- cubic ZrO2(111) deposited on hexagonal WS2(0001): r2SCAN+rVV10 interfacial work of separation 0.36 J m-2, shortest distance across the interface 3.06 Å, interface dipole Δ 0.07 eV
- L21 Co2FeAl(111) deposited on rhombohedral RbTmO2(0001): r2SCAN+rVV10 (remark: this method failed a lab check: work of separation) interfacial work of separation 0.385 J m-2
- tetragonal InGaAs2(112) [zincblende (110)] deposited on tetragonal Bi2O2Se(103): r2SCAN+rVV10 interfacial work of separation 0.860 J m-2, shortest distance across the interface 1.90 Å, interface dipole Δ 0.334 eV
- hexagonal Ti2GaC(0001) deposited on rhombohedral LiRhO2(0001): r2SCAN+rVV10 (remark: this method failed a lab check: work of separation) interfacial work of separation 4.51 J m-2
- cubic SrS(100) deposited on orthorhombic ThS2(001), coincidence cell 2: r2SCAN+rVV10 interfacial work of separation 0.791 J m-2, shortest distance across the interface 2.86 Å, interface dipole Δ -1.22 eV
- tetragonal YSi2(103) deposited on orthorhombic V2MoO8(100): r2SCAN+rVV10 (remark: this method failed a lab check: work of separation) interfacial work of separation 1.64 J m-2
- P63/mmc Ti(0001) on C2/c LiTa3O8(110): r2SCAN+rVV10 (remark: this method failed a lab check: work of separation) interfacial work of separation 3.04 J m-2
- Fm-3m Al(110) on C2/c SrAl4O7(001): r2SCAN+rVV10 (remark: this method failed a lab check: work of separation) interfacial work of separation 1.12 J m-2